Simulation summary

| Formula | Symmetry | System | Theory | Atomic volume [Å³/atom] |
|---|---|---|---|---|
| Cl4H2Si2 | P21/c | - | rVV10 | 22.3 |
| CrGaNbO6 | P42nm | - | r2SCAN | 10.4 |
| BiCs4NbO3Rb | Pca21 | - | r2SCAN+rVV10 | 39.2 |
| K2S3Se | P21/c | - | r2SCAN+rVV10 | 30.6 |
| Al3GaN4 | Pmn21 | - | PET-OMAD-S (machine-learned potential) | 10.7 |
| cubic Laves phase Al2Lu | - | - | r2SCAN+rVV10 | 18.9 |
| Ba3ZnGa2 | Cmmm | - | r2SCAN | 33.9 |
| Al8Cu4Np | I4/mmm | +3% biaxial strain in the (001) plane | PBEsol | 15.5 |